crystal & space group & method & remark & ωTO(Γ) [1/cm] \\
\hline
cubic SiP2O7 & Pa-3 & PBEsol & the highest polar mode's & 1188 \\